HSE06+SOC gives electrons in Zn5Al2S8 (I-4m2) a thermopower at 900 K for a doping level of 1e+18 cm⁻³ of -467 μV/K, a thermopower at 900 K for a doping level of 1e+19 cm⁻³ of -276 μV/K and a thermopower at 900 K for a doping level of 1e+20 cm⁻³ of -135 μV/K.
r2SCAN+SOC predicts that holes in RbReO4 (I41/a) (remark: The holes are so heavy that they may hop rather than move in bands, which the calculation assumes) has a thermopower at 900 K for a doping level of 1e+18 cm⁻³ of 909 μV/K, a thermopower at 900 K for a doping level of 1e+19 cm⁻³ of 710 μV/K, a thermopower at 900 K for a doping level of 1e+20 cm⁻³ of 512 μV/K and a thermopower at 900 K for a doping level of 1e+21 cm⁻³ of 313 μV/K.
HSE06+SOC predicts that n-type carriers in monoclinic KHC3O2 (P21/c, #14) (remark: The electrons are so heavy that they may hop rather than move in bands, which the calculation assumes) has a thermopower at 900 K for a doping level of 1e+18 cm⁻³ of -787 μV/K, a thermopower at 900 K for a doping level of 1e+19 cm⁻³ of -589 μV/K, a thermopower at 900 K for a doping level of 1e+20 cm⁻³ of -390 μV/K and a thermopower at 900 K for a doping level of 1e+21 cm⁻³ of -185 μV/K.
r2SCAN+SOC gives electrons in CuAl3Se5 (P1) a thermopower at 900 K for a doping level of 1e+18 cm⁻³ of -572 μV/K, a thermopower at 900 K for a doping level of 1e+19 cm⁻³ of -380 μV/K, a thermopower at 900 K for a doping level of 1e+20 cm⁻³ of -216 μV/K and a thermopower at 900 K for a doping level of 1e+21 cm⁻³ of -79 μV/K.
r2SCAN+SOC gives hole-type charge carriers in orthorhombic Bi2O2(TeO3) (Aem2, #39) a thermopower at 900 K for a doping level of 1e+18 cm⁻³ of 703 μV/K, a thermopower at 900 K for a doping level of 1e+19 cm⁻³ of 505 μV/K, a thermopower at 900 K for a doping level of 1e+20 cm⁻³ of 308 μV/K and a thermopower at 900 K for a doping level of 1e+21 cm⁻³ of 121 μV/K.
r2SCAN+SOC gives n-type carriers in rhombohedral Y6TeO12 (R-3, #148) a thermopower at 900 K for a doping level of 1e+18 cm⁻³ of -631 μV/K, a thermopower at 900 K for a doping level of 1e+19 cm⁻³ of -433 μV/K, a thermopower at 900 K for a doping level of 1e+20 cm⁻³ of -242 μV/K and a thermopower at 900 K for a doping level of 1e+21 cm⁻³ of -83 μV/K.
r2SCAN+SOC gives n-type carriers in monoclinic InGa2AlS6 (C2/c, #15) a thermopower at 900 K for a doping level of 1e+18 cm⁻³ of -588 μV/K, a thermopower at 900 K for a doping level of 1e+19 cm⁻³ of -393 μV/K, a thermopower at 900 K for a doping level of 1e+20 cm⁻³ of -219 μV/K and a thermopower at 900 K for a doping level of 1e+21 cm⁻³ of -78 μV/K.
HSE06+SOC predicts that holes in In4Se3S (P63mc) has a thermopower at 900 K for a doping level of 1e+18 cm⁻³ of 582 μV/K, a thermopower at 900 K for a doping level of 1e+19 cm⁻³ of 384 μV/K, a thermopower at 900 K for a doping level of 1e+20 cm⁻³ of 190 μV/K and a thermopower at 900 K for a doping level of 1e+21 cm⁻³ of 42 μV/K.
r2SCAN+SOC gives electrons in BaLa2In2S7 (Pbam) a thermopower at 900 K for a doping level of 1e+18 cm⁻³ of -498 μV/K, a thermopower at 900 K for a doping level of 1e+19 cm⁻³ of -305 μV/K and a thermopower at 900 K for a doping level of 1e+20 cm⁻³ of -149 μV/K.
r2SCAN+SOC predicts that holes in Sn3GeTe4 (R3m) (remark: The undoped crystal's own electrons and holes change the coefficient by 10 μV/K or more up to 10¹⁸ per cm³ at 300 K, up to 10¹⁹ at 600 K and up to 10¹⁹ at 900 K, and the second set's often at heavier doping and lower temperature too. Those values hang on the gap, and on giving electrons and holes the same relaxation time. r2SCAN usually makes a gap too narrow. HSE06 gives these bands a gap of 0.17 eV) has a thermopower at 900 K for a doping level of 1e+18 cm⁻³ of 114 μV/K, a thermopower at 900 K for a doping level of 1e+19 cm⁻³ of 180 μV/K, a thermopower at 900 K for a doping level of 1e+20 cm⁻³ of 219 μV/K and a thermopower at 900 K for a doping level of 1e+21 cm⁻³ of 92 μV/K.
r2SCAN+SOC predicts that electrons in MgGeP2 (P-4m2) (remark: The undoped crystal's own electrons and holes change the coefficient by 10 μV/K or more up to 10¹⁸ per cm³ at 600 K and up to 10¹⁹ at 900 K, and the second set's often at heavier doping and lower temperature too. Those values hang on the gap, and on giving electrons and holes the same relaxation time. r2SCAN usually makes a gap too narrow. HSE06 gives these bands a gap of 1.01 eV) has a thermopower at 900 K for a doping level of 1e+18 cm⁻³ of -183 μV/K, a thermopower at 900 K for a doping level of 1e+19 cm⁻³ of -279 μV/K, a thermopower at 900 K for a doping level of 1e+20 cm⁻³ of -172 μV/K and a thermopower at 900 K for a doping level of 1e+21 cm⁻³ of -92 μV/K.